RPBE run on Y2Ru3Ga (0001) surface (No. 166) (remark: on (0001), next to Ru and Y) finished: RPBE activation energy for N2* dissociation = 0.59 eV, E_ads(dissociated N2, adjacent fragments, RPBE) = -1.40 eV
RPBE run on Lu6Y6Ni2CuGa3Ge6 (1 0 1) surface (No. 6) (remark: on the second side of (101), next to Lu and Ni) finished: RPBE activation energy for N2* dissociation = 0.55 eV